First-principles data

## junction between Ge and SiGe (Ge content 3.125%), pseudomorphic on Ge(001)
HSE06 + spin-orbit coupling results
conduction band step from Ge to Si0.96875Ge0.03125: -0.748 eV
valence band step from Si0.96875Ge0.03125 to Ge: 0.492 eV
computed energy gap of Ge: 0.716 eV
computed energy gap of Si0.96875Ge0.03125: 0.460 eV

## junction between Ca0.5Pb0.5ZrO3 and PbHfO3, pseudomorphic on Ca0.5Pb0.5ZrO3(001)
a dielectric-dependent hybrid + spin-orbit coupling results
remark: this method failed a lab check: barrier for electrons
conduction band step from Ca0.5Pb0.5ZrO3 to PbHfO3: -1.015 eV

## junction between β-Al0.25In0.25Ga1.5O3 and β-(Al0.125Ga0.875)2O3, pseudomorphic on β-Ga2O3(010)
a dielectric-dependent hybrid + spin-orbit coupling results
conduction band step from β-Al0.25In0.25Ga1.5O3 to β-(Al0.125Ga0.875)2O3: 0.233 eV
computed energy gap of β-Al0.25In0.25Ga1.5O3: 5.02 eV
computed energy gap of β-(Al0.125Ga0.875)2O3: 5.24 eV

## junction between In0.625Al0.375As0.6875Sb0.3125 and In0.875Ga0.125As0.875Sb0.125, pseudomorphic on AlSb(001)
HSE06 + spin-orbit coupling results
conduction band step from In0.625Al0.375As0.6875Sb0.3125 to In0.875Ga0.125As0.875Sb0.125: -0.563 eV
valence band step from In0.875Ga0.125As0.875Sb0.125 to In0.625Al0.375As0.6875Sb0.3125: -0.017 eV
computed energy gap of In0.625Al0.375As0.6875Sb0.3125: 0.647 eV
computed energy gap of In0.875Ga0.125As0.875Sb0.125: 0.066 eV

## junction between AlGaP (Al content 18.75%) and Al0.375Ga0.625As0.625P0.375, pseudomorphic on Al0.375Ga0.625P(001)
HSE06 + spin-orbit coupling results
conduction band step from Al0.1875Ga0.8125P to Al0.375Ga0.625As0.625P0.375: -0.102 eV
valence band step from Al0.375Ga0.625As0.625P0.375 to Al0.1875Ga0.8125P: -0.365 eV
computed energy gap of Al0.1875Ga0.8125P: 2.24 eV
computed energy gap of Al0.375Ga0.625As0.625P0.375: 1.78 eV

## PbZrO3/KTaO3 on La0.5Bi0.5Sc0.75In0.25O3(001)
a dielectric-dependent hybrid + spin-orbit coupling results
remark: this method failed a lab check: barrier for electrons
conduction band step from PbZrO3 to KTaO3: -0.634 eV

## junction between AlN and InGaN (In content 18.75%), pseudomorphic on GaN(0001)
HSE06 + spin-orbit coupling results
conduction band step from AlN to In0.1875Ga0.8125N: -1.915 eV
computed energy gap of AlN: 5.080 eV
computed energy gap of In0.1875Ga0.8125N: 2.385 eV

## junction between Zn0.4375Cd0.5625S0.75Te0.25 and In0.4375Ga0.5625As0.8125Sb0.1875, pseudomorphic on InP(110)
HSE06 + spin-orbit coupling results
remark: this method failed a lab check: barrier for electrons
conduction band step from Zn0.4375Cd0.5625S0.75Te0.25 to In0.4375Ga0.5625As0.8125Sb0.1875: -0.143 eV

## junction between ZnCdS (Zn content 56.25%) and ZnSe, pseudomorphic on ZnSe(001)
HSE06 + spin-orbit coupling results
conduction band step from Zn0.5625Cd0.4375S to ZnSe: 0.318 eV
valence band step from ZnSe to Zn0.5625Cd0.4375S: -0.596 eV
computed energy gap of Zn0.5625Cd0.4375S: 2.60 eV
computed energy gap of ZnSe: 2.32 eV

## In0.5625Ga0.4375As/In0.1875Al0.5Ga0.3125P0.1875Sb0.8125 on InAs(001)
HSE06 + spin-orbit coupling results
conduction band step from In0.5625Ga0.4375As to In0.1875Al0.5Ga0.3125P0.1875Sb0.8125: 1.17 eV
valence band step from In0.1875Al0.5Ga0.3125P0.1875Sb0.8125 to In0.5625Ga0.4375As: -0.155 eV
computed energy gap of In0.5625Ga0.4375As: 0.208 eV
computed energy gap of In0.1875Al0.5Ga0.3125P0.1875Sb0.8125: 1.22 eV

## junction between MgSTe (Te content 87.5%) and CdSeTe (Te content 31.25%), pseudomorphic on MgS0.1875Te0.8125(001)
HSE06 + spin-orbit coupling results
conduction band step from MgS0.125Te0.875 to CdSe0.6875Te0.3125: -1.425 eV
valence band step from CdSe0.6875Te0.3125 to MgS0.125Te0.875: -0.261 eV
computed energy gap of MgS0.125Te0.875: 2.801 eV
computed energy gap of CdSe0.6875Te0.3125: 1.114 eV

## junction between BaSnO3 and LaInO3, pseudomorphic on LaInO3(001)
a dielectric-dependent hybrid + spin-orbit coupling results
remark: this method failed a lab check: barrier for electrons
conduction band step from BaSnO3 to LaInO3: 2.290 eV
lab value: the interface of BaSnO3 with LaInO3 (perovskite): conduction band offset = 1.6 eV (in size, approximate)